First-principles data

scattering in proportion to the density of states in r2SCAN with spin-orbit coupling predicts that ThLi₄Ge₂ (R3̄m) (temperature: 300, doping: 20) has a Seebeck coefficient with 10²⁰ electrons per cm³ at 300 K, with scattering in proportion to the density of states of -9 μV/K and a Seebeck coefficient with 10²⁰ holes per cm³ at 300 K, with scattering in proportion to the density of states of -9 μV/K.

scattering in proportion to the density of states in r2SCAN with spin-orbit coupling gives KLiHg2As2 (P-3m1) (temperature: 300, doping: 20) a Seebeck coefficient with 10²⁰ electrons per cm³ at 300 K, with scattering in proportion to the density of states of -82 μV/K and a Seebeck coefficient with 10²⁰ holes per cm³ at 300 K, with scattering in proportion to the density of states of -16 μV/K.